Computed values

At the r²SCAN+rVV10 level, Fr3As2Br9 (space group P-3m1, #164) shows an in-plane (ab) hole effective mass of 2.7 mₑ and an effective mass of holes in the c direction of 0.58 mₑ.
According to r²SCAN, SrMg2P2 (space group P-3m1) has an in-plane (ab) hole effective mass of 0.68 mₑ and an effective mass of holes in the c direction of 0.78 mₑ.
According to r²SCAN+rVV10, C5H5BrCuIN2 (space group P2_1/c, #14) has an effective mass of holes in the b direction of 0.59 mₑ.
At the r²SCAN+rVV10 level, K3Pu3GeS8 (space group R-3m) shows an in-plane (ab) hole effective mass of 2.6 mₑ.
At the r²SCAN+rVV10 level, HoSrRbBr6 (space group P-31c, #163) shows an in-plane (ab) hole effective mass of 16 mₑ and an effective mass of holes in the c direction of 2.0 mₑ.
At the r²SCAN+rVV10 level, Sr5Sb3F (space group I4/mcm, #140) shows an in-plane (ab) hole effective mass of 0.33 mₑ and an effective mass of holes in the c direction of 1.8 mₑ.
According to r²SCAN+rVV10, C16H13Br2NO (space group P2_1/m, #11) has an effective mass of holes in the b direction of 1.9 mₑ, a hole effective mass at 3° from the c axis of 13 mₑ and a hole effective mass m_h* at 3° from the (100) normal of 44 mₑ.
According to r²SCAN+U, Li3MnNbO6 (space group C2) has an effective mass of holes in the b direction of 2.5 mₑ, a hole effective mass at 19° from the c* axis of 2.8 mₑ and a valence-band hole effective mass at an angle of 19° to a of 6.5 mₑ.
At the r²SCAN level, SnSc3Na3O8 (space group R-3m, #166) shows an in-plane (ab) hole effective mass of 3.1 mₑ and an effective mass of holes in the c direction of 7.0 mₑ.
At the r²SCAN+rVV10 level, MnBa2Te3 (space group Pnma, #62) shows an effective mass of holes in the c direction of 0.94 mₑ, a hole effective mass along the a axis of 1.6 mₑ and an effective mass of holes in the b direction of 3.8 mₑ.
At the r²SCAN level, NaYZnS3O12 (space group R3c, #161) shows an in-plane (ab) hole effective mass of 2.5 mₑ and an effective mass of holes in the c direction of 19 mₑ.
At the r²SCAN level, Bi2WO6 (bismuth tungstate) (space group Cmc2_1, #36) shows an effective mass of holes in the b direction of 1.8 mₑ, an effective mass of holes in the c direction of 2.3 mₑ and a hole effective mass along the a axis of 20 mₑ.
At the r²SCAN+rVV10 level, InPb2NaCl8 (space group P2/m, #10) shows a m_h* at 16° from [101] of 0.50 mₑ, a m_h* at 18° from [10−1] of 1.8 mₑ and an effective mass of holes in the b direction of 3.0 mₑ.
According to r²SCAN+rVV10, BiCeRb2Se4 (space group P2/m, #10) has an effective mass of holes in the b direction of 32 mₑ.
According to r²SCAN+rVV10, RbTlBiBr6 (space group P312) has an in-plane (ab) hole effective mass of 12 mₑ.
According to r²SCAN+U+rVV10, Co2NiO6 (space group Cmce, #64) has an effective mass of holes in the c direction of 1.3 mₑ, an effective mass of holes in the b direction of 1.4 mₑ and a hole effective mass along the a axis of 5.2 mₑ.